formula & symmetry & case & method & remark & result \\
\hline
InAlPSb & Cc & Sn substituting for Sb, 1 in 8 & PBEsol & doubtful & total spin magnetic moment of the cell 0.329 Bohr magnetons; largest local spin magnetic moment μ_spin 0.045 Bohr magnetons \\
C11H13NO & P2_1 & - & r²SCAN+rVV10 & - & C11 17.8 GPa; C12 11.5 GPa; C13 7.4 GPa; C22 11.4 GPa; C23 4.5 GPa; C33 35.1 GPa \\
Ca2Zn7F18 & P-1 & - & r²SCAN shifted to the HSE06 gap & - & direct optical absorption onset E_onset at 1 μm⁻¹ 7.43 eV; computed offset of the absorption onset above the band gap 0.75 eV; direct optical absorption onset E_onset at 10 μm⁻¹ 8.26 eV; coefficient of direct absorption for 589 nm light 0.00 per μm; η_max of an ideal 0.5 μm thick solar cell (direct transitions only) 0.0 % \\
C2/m Ni3Sn4 (001)/P4_2/nmc ZrO2 (100) interface & - & - & r²SCAN+rVV10 & - & shortest interatomic distance across the interface 1.92 Å; interface dipole potential 1.21 eV \\
Ir2NiCuAl6 & Amm2 & - & r²SCAN & - & V/N 14 Å³/atom \\
Fe2Co2Sn & R-3m & - & LDA & - & magnetization M 1.5 μ_B/atom \\
Zr2Rh3Al & P63/mmc & - & r²SCAN & - & main component V_zz of the EFG tensor at Zr 4.91 ×10²¹ V/m²; EFG asymmetry (Zr) 0.00; magnitude of C_Q(Zr) 20.9 MHz; highest nuclear quadrupole resonance frequency of zirconium 6.27 MHz; main component V_zz of the EFG tensor at Rh -8.53 ×10²¹ V/m²; EFG asymmetry (Rh) 0.50 \\
MgCN2 & R-3m & - & r²SCAN+rVV10 & - & work of adhesion to Ag(111) (r2SCAN+rVV10) 0.58 J m⁻²; excess energy per unit area of the interface with silver (111) at the r²SCAN+rVV10 level 1.28 J m⁻²; r2SCAN+rVV10 wetting ratio with Ag(111) 0.25 \\
Na4IrO4 & I4/m & evaluated at temperature T = 300 K & r²SCAN & - & cubic force at classical thermal amplitudes (% of harmonic) 22; four-phonon share of heat-carrying phonon scattering in per cent 12; Wigner coherence term as a percentage of total κ_L 6 \\
CaPd4Ag2 & I4/mmm & - & r²SCAN & - & main component V_zz of the EFG tensor at Ca 0.60 ×10²¹ V/m²; EFG asymmetry (Ca) 0.00; magnitude of C_Q(Ca) 0.593 MHz; highest nuclear quadrupole resonance frequency of calcium 0.127 MHz; main component V_zz of the EFG tensor at Pd 5.22 ×10²¹ V/m²; EFG asymmetry (Pd) 0.59 \\
ZnSb2 & P2_1/c & - & HSE06 & - & computed bandgap 0.9 eV \\
Li11Mn12(BO3)12 & P1 & - & r²SCAN+U & - & modulus of rigidity (G) 41 GPa; tensile modulus 108 GPa \\